Computed values

r2SCAN+rVV10 predicts that C$_{11}$H$_{12}$F$_{3}$NO$_{2}$ (P2$_{1}$) has a unit cell volume (Z = 2) of 530.7 Å³. r2SCAN meta-GGA predicts that V$_{2}$C$_{18}$SbTe$_{3}$ (P$\bar{3}$m1) has a cell volume V (48 atoms) of 696.5 Å³. PET-OMat-S (machine-learned potential) predicts that B-type Sc$_{2}$O$_{3}$ (C2/m) has a cell volume V of 340.8 Å³ and a number of formula units Z of 6. PET-MAD-S 1.6 (machine-learned potential) predicts that Y$_{3}$CF$_{5}$ (P$\bar{6}$2m) has a volume of the conventional unit cell of 129.3 Å³ and a number of formula units Z of 1. MACE-MPA-0 (machine-learned potential) gives MnCoNi$_{6}$ (Pmm2) a volume of the conventional unit cell (Z = 1) of 89.34 Å³. r2SCAN meta-GGA gives Nb$_{3}$CrFe$_{8}$ (R3m) a cell volume V (hexagonal axes, Z = 3) of 482.4 Å³. PET-OMAD-S+D3(BJ) (machine-learned potential) predicts that TeO$_{2}$ (Fdd2) (remark: doubtful: it relaxed to a cell whose proportions differ from the given one's by over 8%) has a cell volume V of 349.6 Å³ and a number of formula units Z of 8. PET-MAD-S 1.6 (machine-learned potential) predicts that PtZn (P6$_{3}$/mmc) has a unit cell volume of 65.97 Å³, a number of atoms in the cell of 4 and a volume per atom of 16.49 Å³.